{"formula": "PtRuSb6", "sg": "C2/m", "xc": "r²SCAN with spin-orbit coupling", "E_inv (r2SCAN, negative for inverted bands) [eV]": -0.09}